According to PET-OMAD-S (machine-learned potential), AlInN2 [Pmc2_1] has a unit cell volume of 102.2 Å³ and a number of atoms in the cell of 8.

At the PET-OMat-S (machine-learned potential) level, Nb3Ta [Fm-3m] shows a volume of the unit cell of 292.6 Å³, a number of formula units Z of 4 and a volume per atom of 18.29 Å³.

According to r2SCAN+U, haydeeite (Cu3MgO6H6Cl2) has a cell volume (Z = 1) of 194.0 Å³ and a volume per atom of 10.78 Å³.

At the SevenNet-0 (machine-learned potential) level, Sb2Ga2PAs3 [R3m] shows a conventional cell volume (hexagonal axes, 24 atoms) of 670.7 Å³ and a volume per atom of 27.95 Å³.

According to LDA, Ti5MoAu2 [P-4m2] has a unit cell volume (Z = 1) of 123.8 Å³ and a volume per atom of 15.47 Å³.

According to PET-MAD-S 1.6 (machine-learned potential), CoPt3Al12 [P4/mmm] has a conventional cell volume of 228.0 Å³ and a number of formula units Z of 1.

At the HSE06 level, Ruddlesden-Popper Zr2Ba3S7 [P4_2/mnm] shows a conventional cell volume of 1279 Å³ and a number of atoms in the cell of 48.

According to rev-vdW-DF2, GeBrF [Pnma] has a cell volume V of 296.5 Å³ and a number of atoms in the cell of 12.

At the WC level, Ni2SSe [R-3m] shows a unit cell volume (hexagonal axes) of 164.3 Å³, a number of formula units Z of 3 and a volume per atom of 13.69 Å³.

At the r2SCAN+rVV10 level, Al3Ga5N8 [P3m1] shows a conventional cell volume of 175.3 Å³ and a number of atoms in the cell of 16.

At the r²SCAN level, copper indium sulfide [P3m1] shows a cell volume V (Z = 1) of 85.40 Å³.

According to r²SCAN, ZrSiS [P4/nmm] has a cell volume V (Z = 2) of 102.6 Å³.

According to SevenNet-0 (machine-learned potential), IrTi3O [Cmcm] (remark: doubtful: it relaxed to a cell whose proportions differ from the given one's by over 8%) has a unit-cell volume of 274.1 Å³ and a number of atoms in the cell of 20.

According to MS-PBEl, CrTa5 [P4/mmm] has a unit cell volume (Z = 1) of 100.1 Å³ and a volume per atom of 16.69 Å³.

At the HISS level, Mo4S7Te [R3m] shows a cell volume (hexagonal axes) of 675.7 Å³, a number of formula units Z of 3 and a volume per atom of 18.77 Å³.

At the rMS-RPBEl level, InZnMg [F-43m] shows a volume of the unit cell of 266.3 Å³, a number of formula units Z of 4 and a volume per atom of 22.20 Å³.